First-principles data

compound  symmetry  case  measured  functional  result
Zn2STe  R3m  -1.5% uniaxial strain along [0001]  -  PBEsol on HSE06 bands with spin–orbit coupling  300 K electron mobility averaged over x, y and z 477.5 cm²/Vs; electron mobility along the stress direction at room temperature 493.1 cm²/Vs; μn (⊥ stress, avg., 300 K) 469.6 cm²/Vs; direction-averaged hole drift mobility at room temperature 191.7 cm²/Vs; hole mobility along the stress direction at room temperature 44.14 cm²/Vs; μp (⊥ stress, avg., 300 K) 265.5 cm²/Vs
orthorhombic MoUBaO₇  Cmcm  -  -  r2SCAN+rVV10  K0 73 GPa
orthorhombic AlZn₄Sr  Cmmm  wavelength: 532, thickness: 10  -  DFT-PBEsol  metric chroma (C*) 2; solar absorption efficiency of a flat surface 31 %; T_vis (daylight, 10 nm thick film) 14 %; width of the hyperbolic energy window 0.00 eV; reflectivity difference ΔR between polarisations at λ = 532 nm 7 points
orthorhombic BiZnCaSrAs  Ima2  -  -  HSE06 with spin-orbit coupling  Rashba parameter at the valence band maximum (HSE06) 0.60 eV Å; overall weight of one spin axis in the CB-edge spin texture with the HSE06 hybrid functional 97 %; Eg^dir − Eg (HSE06+SOC) 0.44 eV; overall uniaxial spin fraction at the valence band maximum in HSE06 60 %; HSE06 VBM valley splitting 0.000 meV
monoclinic Bi₃O₄Br  P2/c  -  -  DFT-HSE06  calculated bandgap energy 3.47 eV
zincblende boron phosphide  F4̄3m  -1% uniaxial strain along [111]  -  PBE+D3(BJ)  strain energy per atom 1.578 meV atom⁻¹; uniaxial stress (tension positive) -4.329 GPa
tetragonal ordered Ti₀.₅Hf₀.₅C  I4₁/amd  -  -  PET-OMAD-S (machine-learned potential)  mean atomic volume 11.1 Å3/atom
tetragonal Zn₂SiSe₄  I4̄  -  -  r2SCAN+rVV10  mean atomic volume 22.8 Å3/atom
cubic PdHfSi  F4̄3m  -  -  WC  harmonic mean of the directional hole effective masses 0.536 m0
Y2PdAu  Fm-3m  -  -  DFT-PBE  magnetization M 0.00 μB/atom
zinc-blende InSb  F-43m  -  bulk modulus = 47 GPa (zincblende)  DFT-PBEsol  K0 43 GPa
(001)-oriented orthorhombic Mg₄NdCa₂Ge₄ surface  Imm2  -  -  DFT-r2SCAN  surface energy σ 0.79 J m⁻²
Li2GeWO6  R3  -  -  DFT-r2SCAN  ρ 5.93 g cm⁻³; cohesive energy (E_coh) 5.37 eV/atom
cubic Cu₂LiSi  Fm3̄m  -  -  DFT-r2SCAN  ρ 5.81 g cm⁻³; decomposition energy (negative if stable) 10 meV atom⁻¹; cohesive energy (E_coh) 3.72 eV/atom; total density of states (TDOS) at EF 0.22 per eV per atom
monoclinic Tl₃CsF₄  Cm  -  -  G0W0@r2SCAN (with r2SCAN's spin-orbit coupling added)  calculated minimum direct band gap (G0W0+SOC) 5.04 eV; calculated difference between the direct and fundamental band gaps (G0W0+SOC) 0.00 eV
monoclinic Ru₂CuKO₆  C2/m  -  -  r2SCAN+rVV10  ρ 4.62 g cm⁻³; cohesive energy (E_coh) 4.73 eV/atom; total density of states (TDOS) at EF 0.37 per eV per atom